First-principles data

r2SCAN+rVV10 predicts that a film of tetragonal Si3Ge(110) [diamond structure (100)] on orthorhombic MoO3(100) has an interface separation energy of 2.14 J/m², a shortest interatomic distance across the interface of 1.68 Å and an interfacial dipole energy of -2.08 eV.